DFT results

- NbBO4 (space group I41/a): DFT (r2SCAN) unit-cell volume 196.1 Å³, number of atoms in the cell 24
- Mn2Rh3Ge (space group P-3m1): DFT (r2SCAN) unit-cell volume (6 atoms) 82.74 Å³
- intermetallic CuAl4 (space group I4/mmm): DFT (LDA) unit-cell volume 144.5 Å³, number of atoms in the cell 10
- corundum-type Tm2S3: DFT (r2SCAN) unit-cell volume (hexagonal axes, Z = 6) 723.3 Å³
- KCd2Zn2P3 (potassium cadmium zinc phosphide) (space group R-3m): DFT (r2SCAN) unit-cell volume (hexagonal axes, 24 atoms) 539.0 Å³
- CaAl2C2 (calcium aluminum carbide) (space group P-3m1): r2SCAN+D3(BJ) unit-cell volume 64.21 Å³, number of atoms in the cell 5, volume per atom 12.84 Å³
- tsumoite (BiTe): MACE-MPA-0+D3(BJ) (machine-learned potential) unit-cell volume 410.1 Å³, number of formula units Z 6
- Li2Al2SiGe3O12 (space group P1): SevenNet-0 (machine-learned potential) unit-cell volume 215.4 Å³, number of atoms in the cell 20
- MgZn2HgSTe3 (space group Amm2): PET-MAD-S 1.6 (machine-learned potential) unit-cell volume 463.1 Å³, number of formula units Z 2, volume per atom 28.95 Å³
- intermetallic BaPdAuBi2 (space group P21/m): r2SCAN+rVV10 unit-cell volume 270.2 Å³, number of formula units Z 2, volume per atom 27.02 Å³
- ZrAs (zirconium arsenide) (space group Fm-3m): SevenNet-l3i5 (machine-learned potential) unit-cell volume (Z = 4) 164.7 Å³
- Co2BO3F (space group R-3c): DFT-PBEsol (remark: not the ground state) unit-cell volume (hexagonal axes) 653.5 Å³, number of atoms in the cell 42
- In2SbTe (space group R3m): r2SCAN+rVV10 unit-cell volume (hexagonal axes, Z = 6) 834.5 Å³
- intermetallic MgCdCu3Al (space group P63mc): DFT-PBEsol unit-cell volume (12 atoms) 172.8 Å³, volume per atom 14.40 Å³
- Na2O2 (space group P-62m): BEEF-vdW unit-cell volume (Z = 3) 155.9 Å³
- 3R-CuInO2: TPSS unit-cell volume (hexagonal axes, Z = 3) 168.4 Å³